Computed values

AlGa₃Na₄O₈ in P1, #1; MACE-MPA-0 (machine-learned potential); cell volume 216.5 Å³; number of formula units Z 1
B₄W in Immm, #71; MACE-MPA-0 (machine-learned potential); cell volume (10 atoms) 86.43 Å³; volume per atom 8.643 Å³